compound; functional; calculated lower sheet's gap [eV]; calculated upper sheet's gap [eV]
1L-BiOCl/1L-HfNI; HSE06 with r²SCAN's spin-orbit shift; 1.37; 3.51